Simulation summary

rock-salt PbSe (space group Fm$\bar{3}$m, No. 225)
functional: rVV10
TO phonon at Γ: 41.5 cm⁻¹
expt.: zone-centre TO phonon = 44 cm⁻¹ (NaCl type, 77 K)